First-principles data

Crystal  Space group  System  Theory  Remark  Result
tetragonal AlWNb  I4mm, no. 107  -  PBEsol+DMFT  -  maximum long-time d-shell magnetic moment in the paramagnetic phase 0.047 μ_B; max. instantaneous d moment 1.711 μ_B; m*/m_band 1.047
cubic SnRh6Sb  Fm-3m, no. 225  -  PBEsol+DMFT  -  maximum long-time d-shell magnetic moment in the paramagnetic phase 0.087 μ_B; max. instantaneous d moment 1.232 μ_B
monoclinic PtTiZr2S8  P2/m, no. 10  +1.2% uniaxial strain along [010]  PBEsol+DMFT  -  maximum long-time d-shell magnetic moment in the paramagnetic phase 0.034 μ_B; max. instantaneous d moment 1.392 μ_B
monoclinic Ni3CoCa2  C2/m, no. 12  -  PBEsol+DMFT  -  maximum long-time d-shell magnetic moment in the paramagnetic phase 0.644 μ_B; max. instantaneous d moment 1.447 μ_B; m*/m_band 1.882
TiMo3  Fm-3m  -  PBEsol+DMFT  -  maximum long-time d-shell magnetic moment in the paramagnetic phase 0.069 μ_B; max. instantaneous d moment 1.768 μ_B; m*/m_band 1.117
orthorhombic VWS4  Pmma, no. 51  2D sheet, 1 layer  PBEsol+DMFT  -  maximum long-time d-shell magnetic moment in the paramagnetic phase 0.323 μ_B; max. instantaneous d moment 1.802 μ_B; m*/m_band 1.243
Mn3AuN  P-4m2  -  PBEsol+DMFT  -  maximum long-time d-shell magnetic moment in the paramagnetic phase 3.172 μ_B; max. instantaneous d moment 3.420 μ_B
hexagonal Ru6TiGe6  P6/mmm, no. 191  on the lattice of TiCo6Ge6  PBEsol+DMFT  -  maximum long-time d-shell magnetic moment in the paramagnetic phase 0.570 μ_B; max. instantaneous d moment 1.666 μ_B; m*/m_band 1.395
monoclinic Al8Rh3Ir3  Pm, no. 6  -  PBEsol+DMFT  -  maximum long-time d-shell magnetic moment in the paramagnetic phase 0.059 μ_B; max. instantaneous d moment 1.093 μ_B; m*/m_band 1.024
tetragonal Pt4FeMn3  P4/mmm, no. 123  -  PBEsol+DMFT  not the ground state  maximum long-time d-shell magnetic moment in the paramagnetic phase 3.990 μ_B; max. instantaneous d moment 4.089 μ_B
tetragonal Al2PtNi  P4/mmm, no. 123  -  PBEsol+DMFT  -  maximum long-time d-shell magnetic moment in the paramagnetic phase 0.062 μ_B; max. instantaneous d moment 0.948 μ_B; m*/m_band 1.130
cubic NiPt7  Fm-3m, no. 225  -  PBEsol+DMFT  -  maximum long-time d-shell magnetic moment in the paramagnetic phase 0.800 μ_B; max. instantaneous d moment 1.054 μ_B
Ti6IrNi  Pm-3  -  PBEsol+DMFT  -  maximum long-time d-shell magnetic moment in the paramagnetic phase 0.211 μ_B; max. instantaneous d moment 1.647 μ_B; m*/m_band 1.224
Ta3Nb2  I4/mmm  -  PBEsol+DMFT  -  maximum long-time d-shell magnetic moment in the paramagnetic phase 0.148 μ_B; max. instantaneous d moment 1.737 μ_B; m*/m_band 1.051
spinel Ga2ZnO4  -  Ti atom occupying a Zn lattice site, 25% Ti  PBEsol+DMFT  -  maximum long-time d-shell magnetic moment in the paramagnetic phase 1.943 μ_B; max. instantaneous d moment 2.067 μ_B
Pt4Ni  C2/m  -  PBEsol+DMFT  -  maximum long-time d-shell magnetic moment in the paramagnetic phase 0.445 μ_B; max. instantaneous d moment 1.057 μ_B; m*/m_band 1.358